With hybrid DFT (HSE06), we obtain for NaLiB<sub>2</sub>C<sub>2</sub>N<sub>2</sub>H<sub>6</sub> [No. 164] a unit-cell volume of 156.7 Å³ and a number of formula units Z of 1.